Compound	Space group	Functional	Result
ReMoS$_4$	No. 187	PBE+D3(BJ)	unit cell volume 101.7 Å³; number of formula units Z 1
Sr2ZrRuO6	I4/m	r²SCAN	unit cell volume 260.9 Å³; number of formula units Z 2
GeSi$_4$	No. 119	DFT-LDA	unit cell volume 406.3 Å³; number of formula units Z 4; volume per atom 20.32 Å³
Ca$_5$SrTe$_6$	No. 12	GGA-PBEsol	unit cell volume 767.0 Å³; number of formula units Z 2
SnAgLiN$_2$	No. 115	DFT-LDA	unit cell volume 67.71 Å³; number of atoms in the cell 5; volume per atom 13.54 Å³
GaCuPdRu	No. 47	r²SCAN	unit cell volume (Z = 1) 53.38 Å³; volume per atom 13.34 Å³
In$_3$Sc$_9$O$_2$	No. 164	r²SCAN	unit cell volume (Z = 1) 268.0 Å³
V$_3$GaCoSe$_8$	No. 160	r²SCAN	unit cell volume (hexagonal axes, Z = 3) 800.7 Å³; volume per atom 20.53 Å³
Li2CaMn3O8	R-3m	r²SCAN	unit cell volume (hexagonal axes, 42 atoms) 473.9 Å³
ordered LiMg$_{0.5}$Cd$_{0.5}$	No. 225	HSE12s	unit cell volume 302.7 Å³; number of atoms in the cell 16
La2Si	I4/mmm	r²SCAN	unit cell volume (6 atoms) 169.0 Å³; volume per atom 28.16 Å³
BiHSe$_2$O$_6$	No. 36	r2SCAN+rVV10	unit cell volume (Z = 4) 656.8 Å³; volume per atom 16.42 Å³
Al$_3$Ni	No. 194	PET-MAD-S 1.6 (machine-learned potential)	unit cell volume (8 atoms) 113.5 Å³; volume per atom 14.18 Å³
Mo$_2$Hg$_2$O$_7$	No. 2	r²SCAN	unit cell volume (22 atoms) 332.4 Å³
ThSiS	No. 44	r²SCAN	unit cell volume 264.8 Å³; number of atoms in the cell 12
Rb2MgF4	Fddd	r²SCAN	unit cell volume 1178 Å³; number of formula units Z 8